DyFeO₃ (dysprosium ferrite) [Pnma, orthorhombic] by r2SCAN+U shifted to the HSE06 gap → index of refraction for a-polarized light (589 nm) 2.28, refractive index at 589 nm for light polarized along b 2.23, index of refraction for c-polarized light (589 nm) 2.26
Ni (nickel) [Fm-3m, cubic], substitutional rhenium, 1 out of 27 by HSE06 (remark: doubtful: the cells may be in different spin or electronic states, so their differences needn't come from the stated change) → mean density of states in a window of roughly ±0.4 eV centred on E_F 0.319 states/eV per atom, spin polarization near E_F -23.58 %, net spin magnetic moment per cell 25.22 μ_B, maximum site-projected spin moment 1.271 μ_B
MgSiO3 post-perovskite [Cmcm], -1.2% uniaxial strain along [100] by r2SCAN+D3(BJ) → calculated band gap 6.3 eV [observed: unstrained MgSiO3 (enstatite, Pbca): band gap 8.8 eV (300 K, normal-incidence specular reflectance)]
Cu3Zn4 [P63/m] by r²SCAN → intensity reflection coefficient at 450 nm 46 %, intensity reflection coefficient at 550 nm 73 %, intensity reflection coefficient at 633 nm 86 %, intensity reflection coefficient at 650 nm 87 %
Fe₅Al₆ [Immm, orthorhombic] by r²SCAN (remark: metallic, and in good metals electrons carry most of the heat) → Pugh's ratio B/G 1.63, v_l 6.84 km s⁻¹, v_t 3.98 km s⁻¹, average acoustic velocity 4.41 km s⁻¹, Θ_D 555 K, minimum phonon thermal conductivity 1.5 W/(m·K)
CaH4As2O8 [P-1], (1-10) surface, ending in H over O by r²SCAN → E_surf 0.4 J/m²
Fm-3m aluminum (100)/P4₃2₁2 zinc diphosphide (001) stack by r2SCAN+rVV10 (remark: this method failed a lab check: work of separation) → work of separation 0.917 J/m²
Mg3Sn2Se5 [R-3m] by r2SCAN+D3(BJ)-ATM → atomic volume 23 Å^3/atom
CuGeSiP3 [Cm], (010) surface by LDA → work function φ 5.3 eV
K₃ReO₂(CN)₄ [P-1, triclinic], hole transport by HSE06+SOC (remark: The holes are so heavy that they may hop rather than move in bands, which the calculation assumes) → maximum S²σ/τ at 300 K 3.3 ×10¹⁰ W/(m K² s), maximum S²σ/τ at 600 K 2.0 ×10¹⁰ W/(m K² s), maximum S²σ/τ at 900 K 1.4 ×10¹⁰ W/(m K² s)
ordered GeTe₀.₇₅Se₀.₂₅ [R3m, rhombohedral] by r2SCAN+rVV10 → modulus of elasticity in shear 26.4 GPa, Young modulus 64.2 GPa, Poisson ratio 0.22, crystal density 5.92 g/cm^3, B 34.2 GPa, universal elastic anisotropy index 3.1
Zr₃Cu₄Si₄ [Immm, orthorhombic] by r²SCAN → superconducting gap Δ 0.11 meV, London penetration depth λ_L 69 nm, ξ 530 nm, renormalized Sommerfeld coefficient γ_0(1 + λ_ep) 17 mJ/(K² mol of formula units), N_↑(E_F) + N_↓(E_F) 0.44 per eV per atom, plasma frequency ω_p 3.5 eV
BiVO4 [Pbcn], Sn on Bi's site by r2SCAN with HSE06 band edges → (+/-) level relative to the valence band maximum 2.26 eV, (+/-) level's depth below the conduction band minimum 1.48 eV
anti-CdI2-type dititanium monoxide(10-10) surface, Ti termination above Ti and, on the other side, O termination above Ti by r²SCAN → average surface energy 2.45 J/m², mean tensile surface stress τ (in-plane average) 1.2 N/m
theta-aluminium oxide [C2/m, monoclinic], n-type carriers by HSE06+SOC → maximum S²σ/τ at 300 K 2.6 ×10¹⁰ W/(m K² s), maximum S²σ/τ at 600 K 7.2 ×10¹⁰ W/(m K² s), maximum S²σ/τ at 900 K 13 ×10¹⁰ W/(m K² s)
ScInGa₂O₆ [Cm, monoclinic], neutral vacant gallium site (4-fold site), 30-atom supercell by PBE0 → calculated widest gap in the density of states around E_F 3.328 eV, calculated E_LUMO − E_HOMO 3.328 eV, net spin magnetic moment per cell 3 μ_B, maximum site-projected spin moment 0.846 μ_B